Computed values

formula, symmetry, theory, remark, average linear CTE at room temperature [×10⁻⁶ K⁻¹]
Ba3MgO, Pm-3m, GGA-PBEsol, doubtful, 24.65